Formula & Symmetry & System & Method & Result \\
\hline
W4Cr5 (110) & I4/mmm & 12.6 Å thick layer & DFT (PBEsol) & DOS within ~0.2 eV of EF 0.789 states/eV per atom \\
C6H6CeNO8S & P-1 & - & r2SCAN+rVV10 & elastic stiffness C11 83.6 GPa; elastic stiffness C12 18.1 GPa; elastic stiffness C13 19.9 GPa; elastic stiffness C22 85.3 GPa; elastic stiffness C23 22.0 GPa; elastic stiffness C33 110 GPa \\
CaPd3B & P4mm & - & r2SCAN+rVV10 & DOS within ~0.2 eV of EF 0.342 states/eV per atom \\
GdSc0.875Ga0.125O3 & Pnma & random mixed crystal & DFT (r2SCAN) & mean separation between nearest-neighbor gallium and oxygen atoms 2.02 Å; mean separation between nearest-neighbor scandium and oxygen atoms 2.10 Å \\